With r2SCAN, we obtain for tetragonal Ca2Ir3InGa4 (P-4m2) a ΔE_hull of 74 meV atom⁻¹, an energy of cohesion of 4.49 eV atom⁻¹, a DOS at the Fermi level of 0.40 per eV per atom, a bare electronic specific heat coefficient γ of 9.5 mJ/(mol K²), a density ρ of 9.20 g/cm^3 and a DFT+SOC formation energy of -0.548 eV atom⁻¹. Calculations on tetragonal B2AsSb (P-4m2) with PBEsol yield an entropy at 298.15 K of 74.24 J/(mol K). Calculations on rhombohedral V6C3O (R3) with PBEsol+DMFT yield a Sommerfeld constant of 13.65 mJ/(mol K²). Calculations on orthorhombic Hf4Ti3Nb (Pmm2) with r2SCAN yield a ΔE_hull of 55 meV atom⁻¹, an energy of cohesion of 5.70 eV atom⁻¹, a DOS at the Fermi level of 0.89 per eV per atom, a bare electronic specific heat coefficient γ of 16.80 mJ/(mol K²), a density ρ of 9.90 g/cm^3 and a DFT+SOC formation energy of 0.040 eV atom⁻¹. With r2SCAN, we obtain for hexagonal CaHfPt2As2 (P63/mmc) a ΔE_hull of 64 meV atom⁻¹, an energy of cohesion of 5.36 eV atom⁻¹, a DOS at the Fermi level of 0.38 per eV per atom, a bare electronic specific heat coefficient γ of 5.40 mJ/(mol K²), a density ρ of 10.7 g/cm^3 and a DFT+SOC formation energy of -1.093 eV atom⁻¹. Calculations on ZrNiSi2 (Cmcm) with PBEsol+DMFT yield a Sommerfeld constant of 1.896 mJ/(mol K²). Calculations on orthorhombic Ca2Cu5Zn5 (Pmmm) with r2SCAN yield a ΔE_hull of 4 meV atom⁻¹, an energy of cohesion of 2.80 eV atom⁻¹, a DOS at the Fermi level of 0.36 per eV per atom, a bare electronic specific heat coefficient γ of 10.1 mJ/(mol K²) and a density ρ of 6.33 g/cm^3. Calculations on orthorhombic TlMnCl3 (Pnma) with r2SCAN+U+rVV10 yield a heat capacity C_v at 50 K of 52.5 J/(mol K), a heat capacity C_v at 100 K of 90.5 J/(mol K), a heat capacity C_v at 200 K of 114.0 J/(mol K), a heat capacity C_v at 298 K of 119.5 J/(mol K), a heat capacity C_v at 600 K of 123.5 J/(mol K) and a heat capacity C_v at 1000 K of 124.0 J/(mol K). Calculations on monoclinic Sc6Ir2O (P21/c) with r2SCAN yield a ΔE_hull of 35 meV atom⁻¹, an energy of cohesion of 5.88 eV atom⁻¹, a DOS at the Fermi level of 0.72 per eV per atom, a bare electronic specific heat coefficient γ of 15.30 mJ/(mol K²), a density ρ of 6.65 g/cm^3 and a DFT+SOC formation energy of -1.295 eV atom⁻¹. With r2SCAN, we obtain for rhombohedral ZrCu9In2 (R-3m) a ΔE_hull of 27 meV atom⁻¹, an energy of cohesion of 3.88 eV atom⁻¹, a DOS at the Fermi level of 0.48 per eV per atom, a bare electronic specific heat coefficient γ of 13.7 mJ/(mol K²) and a density ρ of 8.82 g/cm^3. With r2SCAN+rVV10, harmonic, we obtain for orthorhombic BaSnS3 (Pnma) an upper-to-lower edge frequency ratio of the lowest phonon band gap (r2SCAN, 1 if no gap) of 1.11, a r2SCAN ZPE of 33.4 meV atom⁻¹ and a r2SCAN phonon entropy S_ph(298 K) of 164.5 J/(mol K). With r2SCAN, we obtain for Fe2Pt2Cu3 (C2/m) a ΔE_hull of 54 meV atom⁻¹, an energy of cohesion of 4.77 eV atom⁻¹, a DOS at the Fermi level of 0.47 per eV per atom, a bare electronic specific heat coefficient γ of 7.70 mJ/(mol K²), a density ρ of 12.68 g/cm^3 and a DFT+SOC formation energy of -0.140 eV atom⁻¹.